Simulation summary

CuNbO3 (space group C2/m) by r²SCAN+rVV10+SOC -> unit cell volume 530.8 Å³, number of atoms in the cell 40, volume per atom 13.27 Å³